Simulation summary

* Al2 As3 In3 Sb2 [R3m, no. 160]: HSE12s+SOC V/N 28.7 Å3/atom
* Ag3 Cu2 F7 [I4/mmm, no. 139], at 16 GPa: PBEsol V/N 11.2 Å3/atom
* Bi1 Rh1 Sr1 [Pnma, no. 62]: r2SCAN+rVV10 ρλ product along the least favorable axis 26.3 ×10⁻¹⁶ Ω m²
* Ag2 Ga2 Sn1 [C2/m, no. 12]: r2SCAN ΔH<sub>f</sub> 0.12 eV per atom
* Hf1 Mn1 Rh2 [P4/mmm, no. 123]: r2SCAN absorptive part ε<sub>2</sub> of the interband dielectric function averaged from 800 to 2500 nm 19
* NbSeS [P3m1], 3 + 3 superlattice: vdW-DF N(E) within ~0.4 eV of E<sub>F</sub> 0.560 states/eV per atom
* B1 Ca2 N1 [C2/m, no. 12]: r2SCAN+rVV10 average atomic basin volume of calcium from Bader analysis 17.7 Å³, average atomic basin volume of boron from Bader analysis 17.9 Å³, average atomic basin volume of nitrogen from Bader analysis 18.4 Å³
* CdCrRh4Ga2 [P4/mmm]: r2SCAN theoretical density 10.45 g/cm³, mean nearest-neighbor separation 2.621 Å, a-axis lattice constant 4.288 Å, c 6.186 Å, avg. NN distance at the Cd site (8 neighbors) 2.691 Å
* Ge1 La1 Sc1 [I4/mmm, no. 139]: r2SCAN bulk elastic modulus 65 GPa
* Fe2 W1 [Fd-3m, no. 227]: r2SCAN closest Fe–Fe contact distance 2.39 Å, d<sub>NN</sub>(W–Fe) 2.80 Å
* F12 Fr2 Ra1 Zn3 [R-3m, no. 166]: r2SCAN μ<sub>0M</sub> 0.076 T, degree of spin polarisation at the Fermi energy -100 %
* potassium pyrosulfate (K<sub>2</sub>S<sub>2</sub>O<sub>7</sub>) [C2/c, no. 15]: r2SCAN second-order elastic constant C<sub>46</sub> -4.8 GPa